First-principles data

Within r²SCAN, the Zr-Ti-Bi compound ZrTi$_{6}$Bi$_{6}$ in P6/mmm is found to have a bulk modulus B of 93 GPa.
Within r²SCAN, MnPd3Cu2 in P-3m1 is found to have a bulk modulus B of 162 GPa.
Within r²SCAN, the Pd-Cu compound Pd$_{3}$Cu in I4/mmm is found to have a bulk modulus B of 178 GPa.
Within SevenNet-0 (machine-learned potential), the Sr-Rh-Zn compound SrRh$_{3}$Zn$_{2}$ in P6/mmm is found to have a bulk modulus B of 115 GPa.
Within GFN1-xTB (tight binding), In$_{2}$Ga$_{3}$AlP$_{6}$ (indium gallium aluminum phosphide) in P3m1 is found to have a bulk modulus B of 71 GPa.
La$_{3}$Al$_{4}$Si$_{2}$ (lanthanum aluminum silicide) in C2/m was studied in r²SCAN, where its bulk modulus B equals 75 GPa.
the Co-Al compound Co$_{2}$Al$_{3}$ in P$\bar{3}$m1 was studied in GGA-PBEsol, where its bulk modulus B equals 150 GPa.
TlCuAsO4 in C2/c was studied in r²SCAN, where its bulk modulus B equals 25 GPa.
Ti2Ta2NbC5 in R3m was studied in r²SCAN, where its bulk modulus B equals 300 GPa.
Within MACE-MPA-0 (machine-learned potential), Hf$_{3}$RhS$_{6}$ (hafnium rhodium sulfide) in R$\bar{3}$ is found to have a bulk modulus B of 81 GPa.
D022 VNi$_{3}$ in I4/mmm was studied in r²SCAN, where its bulk modulus B equals 241 GPa.
Within GGA-PBEsol, Cr3Si-type Nb$_{3}$Sb (under an applied pressure of 8 GPa) is found to have a bulk modulus B of 222 GPa.
RhAu8 in I4/mmm was studied in r²SCAN, where its bulk modulus B equals 163 GPa.
Within GGA-PBEsol, Ag$_{2}$AsGaO$_{4}$ in P$\bar{3}$m1 is found to have a bulk modulus B of 134 GPa.
Within r²SCAN, the Y-Ir-Al compound Y$_{4}$IrAl$_{3}$ in Pmm2 is found to have a bulk modulus B of 70 GPa.
Within SG4, Pd2P in Fm-3m is found to have a bulk modulus B of 186 GPa.
Within r2SCAN+rVV10, hexagonal antiperovskite Ba$_{3}$SbN is found to have a bulk modulus B of 31 GPa.
the Y-Cu-Bi compound Y$_{12}$Cu$_{6}$Bi in Im$\bar{3}$ was studied in r²SCAN, where its bulk modulus B equals 55 GPa.
TaTi$_{3}$Bi$_{2}$P$_{2}$ (tantalum titanium bismuth phosphide) in P3m1 was studied in GGA-PBEsol, where its bulk modulus B equals 122 GPa.
the La-Mg-Co compound LaMg$_{3}$Co in P2$_{1}$/m was studied in r²SCAN, where its bulk modulus B equals 41 GPa.
Within r2SCAN+rVV10, 2H-WTe2 in P63/mmc is found to have a bulk modulus B of 41 GPa.
Within GFN1-xTB (tight binding), Al2PAs in Pmn21 is found to have a bulk modulus B of 69 GPa.
La$_{6}$P$_{5}$ (lanthanum phosphide) in C2/m was studied in r2SCAN+rVV10, where its bulk modulus B equals 62 GPa.
Within r²SCAN, Cu$_{2}$(SO$_{4}$)$_{3}$ in R$\bar{3}$ is found to have a bulk modulus B of 58 GPa.